Simulation summary

Co2Ti3Sb(PO4)6 [P1] was studied in r2SCAN+U, where its splitting between the top valence band and the next same-spin band equals 1.11 eV and its depth of the opposite-spin valence-band top below the VBM equals 1.14 eV.

Ca2Cu3O5 [Cmmm] was studied in r2SCAN, where its splitting between the top valence band and the next same-spin band equals 0.20 eV.

PbRuTeO6 [P312] was studied in r2SCAN, where its splitting between the top valence band and the next same-spin band equals 0.61 eV.

CoGaAlO4 [P4122] was studied in r2SCAN+U, where its splitting between the top valence band and the next same-spin band equals 0.00 eV.

Within r2SCAN+U, K6Co2O7 [P21/c] is found to have a splitting between the top valence band and the next same-spin band of 0.00 eV.

Within r2SCAN, YZrIrO6 [P-31c] is found to have a splitting between the top valence band and the next same-spin band of 0.29 eV.

Within r2SCAN, Li2UV2S6 [C2/m] is found to have a splitting between the top valence band and the next same-spin band of 0.18 eV.

CsCrP2Se3S4 [C2] was studied in r2SCAN+rVV10, where its splitting between the top valence band and the next same-spin band equals 0.14 eV.

Within r2SCAN+U, AgFeGe2O6 [C2/c] is found to have a splitting between the top valence band and the next same-spin band of 0.00 eV.

Within r2SCAN, Gd2Te4O11 [C2/c] is found to have a splitting between the top valence band and the next same-spin band of 0.15 eV.

Within r2SCAN+rVV10, CsCrSnSe4 [Pm] is found to have a splitting between the top valence band and the next same-spin band of 0.00 eV.

Within r2SCAN+U+rVV10, NaWCl6 [C2/c] is found to have a splitting between the top valence band and the next same-spin band of 0.66 eV.

Within r2SCAN+U, ZnMnP2O7 [P-1] is found to have a splitting between the top valence band and the next same-spin band of 0.00 eV.

Within r2SCAN+rVV10, RbNpH2Cl8 [P-1] is found to have a splitting between the top valence band and the next same-spin band of 0.35 eV.

KFe4(PO4)3 [P21/c] was studied in r2SCAN+U, where its splitting between the top valence band and the next same-spin band equals 0.00 eV and its depth of the opposite-spin valence-band top below the VBM equals 0.31 eV.

Li4GaCr3O8 [P2/m] was studied in r2SCAN+U, where its splitting between the top valence band and the next same-spin band equals 0.11 eV.